Simulation summary

| Formula | Space group | Method | Result |
|---|---|---|---|
| Li2YScSe4 | P2/m | DFT (r2SCAN) | formation energy from the elements -1.9 eV per atom |
| Ag4Zn3Al | P4/mmm | DFT (r2SCAN) | n(Ag 4d) per atom summed over filled states 9.8; Ag 4d-band center vs. E_F (occupied states) -5.67 eV; n(Zn 3d) per atom summed over filled states 10; Zn 3d-band center vs. E_F (occupied states) -7.93 eV; n(Al 3p) per atom summed over filled states 2.7; Al 3p-band center vs. E_F (occupied states) -4.13 eV |
| AuBi3 | P21/m | r2SCAN+rVV10 | DOS(E_F) 0.42 per eV per atom |
| Cu3In3SiSe8 | P-4 | hybrid DFT (HSE06) | computed lowest direct bandgap 1.43 eV; computed energy gap including spin-orbit interaction 1.39 eV |